First-principles data

Task: estimate the r²SCAN+rVV10 result for C4H5N3I2 [P-1].
Answer: Pugh's ratio B/G 2.09, longitudinal speed of sound 2.58 km/s, transverse wave speed c_T 1.40 km/s, average sound velocity 1.56 km/s, T_D 193 K and minimum lattice thermal conductivity 0.52 W/m-K

Task: estimate the DFT (r2SCAN) result for HfCrGa5 [P4/mmm] (remark: metallic, and in good metals electrons carry most of the heat).
Answer: Pugh's ratio B/G 1.88, longitudinal speed of sound 4.48 km/s, transverse wave speed c_T 2.50 km/s, average sound velocity 2.78 km/s, T_D 324 K and minimum lattice thermal conductivity 0.81 W/m-K

Q: What does r²SCAN+U+rVV10 give for WP5O15 [P21/m]?
A: The Pugh's ratio B/G is 1.81, the longitudinal speed of sound is 4.39 km/s, the transverse wave speed c_T is 2.47 km/s, the average sound velocity is 2.75 km/s, the T_D is 342 K and the minimum lattice thermal conductivity is 0.90 W/m-K.

Task: estimate the DFT (r2SCAN) result for LaPd2Zn [R-3m] (remark: metallic, and in good metals electrons carry most of the heat).
Answer: Pugh's ratio B/G 3.04, longitudinal speed of sound 3.87 km/s, transverse wave speed c_T 1.85 km/s, average sound velocity 2.08 km/s, T_D 227 K and minimum lattice thermal conductivity 0.56 W/m-K